Calculated properties

Pd3Sn4 (C2/m); r2SCAN; bulk modulus B0: 104 GPa
Sr2Pd3AuAs4 (P-4m2); r2SCAN; bulk modulus B0: 93 GPa
ScThI₆ (P3̄1m); r2SCAN+rVV10; shortest Sc–I bond length: 2.95 angstrom; shortest Th–I bond length: 3.09 angstrom
Mg₃Cd₃S₂Se₄ (P3m1), neutral Seᵢ defect, 36-atom supercell, referenced to the pure elements; LAK (remark: doubtful: it includes the strain energy of another functional's geometry); formation enthalpy: 1.96 eV
AgMg2GaTe4 (I-42m); r2SCAN + spin-orbit coupling; intrinsic electron or hole concentration at 900 K: 3.9e+15 cm⁻³
ordered Sn₀.₅Ge₀.₅Te (R3̄m); r2SCAN+rVV10; bulk modulus B0: 50 GPa
YAG (Y₃Al₅O₁₂), W_Y defect; r2SCAN with HSE06 band edges; no. of unpaired e⁻ (charge +3): 0.00; no. of unpaired e⁻ (charge +2): 1; no. of unpaired e⁻ (charge +1): 2; no. of unpaired e⁻ (charge 0): 1; no. of unpaired e⁻ (charge -1): 0.00
CuMn₅Se₈ (F4̄3m); r2SCAN; N_3d(EF) of Cu in states/(eV·Cu atom): 0.21; N_3d(EF) of Mn in states/(eV·Mn atom): 0.26; N_4p(EF) of Se in states/(eV·Se atom): 0.44
NdTcAsO (P4/nmm), double counting: fixed, kelvin: 600; PBEsol+DMFT at 600 K with a fixed double counting (remark: 4f levels left out); percentage of magnetic-ion-derived states at the poorer edge of the DMFT gap Eg, reported as 0 if Eg is zero or set by a wide band: 0.00 %
LaPt₃P (I4mm); r2SCAN; maximum ρλ over the transport axes: 18.4 ×10⁻¹⁶ Ω m²
La3Cu3Zn (Cmcm); r2SCAN; bulk modulus B0: 60 GPa
Sc(0001) bonded to Ni₂Si(210); r2SCAN+rVV10 (remark: this method failed its lab check); work of interfacial separation per unit area: 3.72 J m⁻²; adhesion work (no more than twice the surface energy of the metal): 3.00 J m⁻²; Young contact angle θY: 0 °
Tl₂BiInBr₆ (R3); r2SCAN+rVV10; elastic constant C11: 31.0 GPa; elastic constant C12: 22.0 GPa; elastic constant C13: 9.6 GPa; elastic constant C33: 6.3 GPa; elastic constant C44: 3.8 GPa; elastic constant C14: -3.1 GPa
BaSrPdAu (F4̄3m); r2SCAN; average atomic basin volume of barium from Bader analysis: 26.1 Å^3; average atomic basin volume of strontium from Bader analysis: 20.1 Å^3; average atomic basin volume of palladium from Bader analysis: 33.4 Å^3; average atomic basin volume of gold from Bader analysis: 34.5 Å^3
Mg2TaN3 (C2/c), holes; HSE06 + spin-orbit coupling; thermopower at 300 K for a doping level of 1e+18 cm⁻³: 442 uV/K; thermopower at 300 K for a doping level of 1e+19 cm⁻³: 249 uV/K; thermopower at 300 K for a doping level of 1e+20 cm⁻³: 91 uV/K; thermopower at 300 K for a doping level of 1e+21 cm⁻³: 27 uV/K
K₃V₅O₁₄ (P31m); r2SCAN; 3p orbital population per K atom (occupied states): 6.0; occupied K 3p band center relative to the valence band maximum: -11.00 eV; 3d orbital population per V atom (occupied states): 2.9; occupied V 3d band center relative to the valence band maximum: -3.22 eV; 2p orbital population per O atom (occupied states): 4.8; occupied O 2p band center relative to the valence band maximum: -2.14 eV
Ca₃₆N₁₁HTe₁₈ (C2); HSEsol; bandgap calculated with spin–orbit coupling (SOC): 0.87 eV; theoretical density: 4.03 g cm⁻³; energy relative to competing phases: 15 meV/atom
MnTa3B4 (Pmm2); r2SCAN; density of electronic states g(E) within roughly 0.2 eV on either side of the Fermi level: 0.262 states/eV per atom; near-EF spin polarization: 29.46 %; maximum local spin moment: 2.778 Bohr magnetons
ScYN₂ (P4/nmm); r2SCAN; hole effective mass mh* harmonically averaged over directions: 0.371 m_0; polycrystalline shear modulus in the Voigt-Reuss-Hill approximation: 139.9 GPa; Young's modulus (Voigt–Reuss–Hill average): 334.2 GPa; C11: 372.2 GPa; C12: 81.46 GPa
Ni₃AuN (Cmmm); r2SCAN; unscreened intraband plasma energy: 2.86 eV; smallest eigenvalue of the unscreened plasma frequency tensor: 2.36 eV; solar absorptance αs (opaque): 44 %; VLT (10 nm film): 35 %; width of the energy range where the principal components of Re ε differ in sign: 0.00 eV; mean interband ε″ (800–2500 nm): 40
Ca₁₀AlTi₈TaSi₁₀O₅₀ (P1̄), neutral Va_O defect, oxygen-rich environment; r2SCAN+U; formation enthalpy: 5.84 eV
BaZnAl (P6̄m2); r2SCAN; ε″ (interband, 0.5 eV): 19; ε″ (interband, 0.75 eV): 30; ε″ (interband, 1 eV): 34; ε″ (interband, 1.25 eV): 25; ε″ (interband, 1.5 eV): 16; ε″ (interband, 2 eV): 6.1
LiEu₃SiO₄Cl₃ (Pmna); r2SCAN; density of states effective mass for electrons: 0.31 m_0; conduction-band effective DOS at 300 K: 4.3e+18 cm⁻³; energy separation to the next conduction band of the same spin: 0.61 eV; spin splitting between the conduction band edges: 0.39 eV; hole DOS effective mass: 34 m_0; valence band effective density of states Nv at 300 K: 4.9e+21 cm⁻³
Tl₂TiCl₄F₂ (C2/m); r2SCAN+rVV10 shifted to the HSE06 gap; E_onset (direct absorption, α = 1/μm): 3.18 eV; calculated offset of the absorption onset above the band gap: 0.21 eV; E_onset (direct absorption, α = 10/μm): 3.22 eV; α_direct at λ = 589 nm: 0.00 per μm; ideal PCE at 0.5 μm absorber thickness (direct transitions only): 2.7 %
Sr3InCrO6 (R-3c), at 300 K; r2SCAN+U; third- to second-order force ratio F3/F2 in percent at classical thermal displacements: 14; percentage of the inverse lifetime of heat-carrying phonons due to four-phonon collisions: 4; wave-like tunneling share of κL in percent: 8
Na₂Pt₄SeS₅ (Cm); PET-OMat-S (machine-learned potential); wavenumber of the lowest-lying optical phonon at the Brillouin zone centre (negative if imaginary): 66.06 1/cm
CaF2 (Fm-3m), V migration by the interstitial mechanism, fluorite-type, charge +3, unpaired electrons: 2; r2SCAN (remark: r2SCAN's barrier changed by -0.44 eV from the smaller supercell to the larger, so it may not be converged in the cell's size); Em (3D): 2.33 eV
LaCe₃Ac₄N₈ (R3̄m); HSE06; max abs(m) in Ce atomic spheres: 0.82 Bohr magnetons
MgRhZn (Pm); PBEsol; density of electronic states g(E) within roughly 0.4 eV on either side of the Fermi level: 0.271 states/eV per atom
ordered BaSe₀.₈S₀.₂ (Immm), Hᵢ defect; r2SCAN+rVV10 with HSE06 band edges; transition level ε(+1/-1) measured from the VBM: 1.79 eV; transition level ε(+1/-1) measured down from the CBM: 1.05 eV
CsAsCl₄ (P2₁); r2SCAN+rVV10; density of states effective mass for electrons: 6.9 m_0; conduction-band effective DOS at 300 K: 4.5e+20 cm⁻³; energy difference between the first and second conduction bands: 0.00 eV; hole effective mass: 3.6 m_0; hole DOS effective mass: 8.9 m_0; valence band effective density of states Nv at 300 K: 6.6e+20 cm⁻³
Nb₃Ni₅Sb₅ (100) (C2), 4.6 Å thick layer; LDA; work function Φ: 4.29 eV